DFT results

Ti3Nb2B6 (space group Cmmm) was studied in DFT (r2SCAN), where its C11 equals 564 GPa, its C12 equals 90.8 GPa, its C13 equals 131 GPa, its C22 equals 514 GPa, its C23 equals 135 GPa and its C33 equals 447 GPa.
Within DFT (r2SCAN), Ni$_{7}$Mg (space group Fm$\bar{3}$m) is found to have a C11 of 245 GPa, a C12 of 149 GPa and a C44 of 130 GPa.
Zr2NiGa3 (space group Cm) was studied in DFT (r2SCAN), where its C46 equals -2.6 GPa.
Within DFT (r2SCAN), Pd$_{6}$Sb$_{2}$P (space group P$\bar{6}$2m) is found to have a C11 of 191 GPa, a C12 of 143 GPa, a C13 of 122 GPa, a C33 of 136 GPa and a C44 of 6.4 GPa.
Within DFT (r2SCAN), RbC2N7O6 (space group P-1) is found to have a C45 of -0.3 GPa, a C46 of -0.2 GPa and a C56 of 0.0 GPa.
Within r2SCAN+U, MoInMgF$_{6}$ (space group P$\bar{3}$1c) is found to have a C11 of 73.6 GPa, a C12 of 42.2 GPa, a C13 of 26.1 GPa, a C33 of 38.1 GPa, a C44 of 10.4 GPa and a C15 of 3.1 GPa.
Within DFT (r2SCAN), Zr$_{3}$PbO$_{8}$ (space group I$\bar{4}$2m) is found to have a C11 of 416 GPa, a C12 of 131 GPa, a C13 of 79.8 GPa, a C33 of 263 GPa, a C44 of 19.0 GPa and a C66 of 7.5 GPa.
Within DFT (r2SCAN), PdLaGe$_{2}$Si (space group I4mm) is found to have a C11 of 155 GPa, a C12 of 76.1 GPa, a C13 of 76.3 GPa, a C33 of 154 GPa, a C44 of 55.7 GPa and a C66 of 43.6 GPa.
Within r2SCAN+U, V$_{2}$HfMgO$_{6}$ (space group P1) is found to have a C24 of 5.7 GPa, a C25 of 4.1 GPa, a C26 of -5.8 GPa, a C34 of 3.8 GPa, a C35 of 2.8 GPa and a C36 of 0.0 GPa.
Within DFT (r2SCAN), CrMoC (space group P2$_{1}$/c) is found to have a C11 of 366 GPa, a C12 of 138 GPa, a C13 of 139 GPa, a C22 of 362 GPa, a C23 of 122 GPa and a C33 of 414 GPa.
Sn$_{2}$MnTe$_{4}$ (space group C2/m) was studied in r2SCAN+rVV10, where its C44 equals 17.3 GPa, its C55 equals 19.5 GPa, its C66 equals 9.9 GPa, its C15 equals -1.8 GPa, its C25 equals -1.7 GPa and its C35 equals -0.2 GPa.
Within DFT (r2SCAN), Cu$_{4}$PtMg (space group F$\bar{4}$3m) is found to have a C11 of 216 GPa, a C12 of 117 GPa and a C44 of 61.5 GPa.
Within DFT (r2SCAN), Re$_{4}$ThSi$_{2}$ (space group Pnnm) is found to have a C11 of 301 GPa, a C12 of 202 GPa, a C13 of 158 GPa, a C22 of 377 GPa, a C23 of 151 GPa and a C33 of 389 GPa.
Within DFT (r2SCAN), SrTi2F11 (space group P-1) is found to have a C44 of 22.8 GPa, a C55 of 22.1 GPa, a C66 of 19.8 GPa, a C14 of -6.6 GPa, a C15 of 11.2 GPa and a C16 of -0.6 GPa.
LiGaN$_{4}$H$_{8}$ (space group P2$_{1}$/c) was studied in r2SCAN+rVV10, where its C44 equals 6.9 GPa, its C55 equals 7.8 GPa, its C66 equals 8.9 GPa, its C15 equals -4.3 GPa, its C25 equals 0.5 GPa and its C35 equals 1.8 GPa.
Within DFT (r2SCAN), Al$_{2}$YN$_{3}$ (space group Cmc2$_{1}$) is found to have a C44 of 104 GPa, a C55 of 86.1 GPa and a C66 of 65.4 GPa.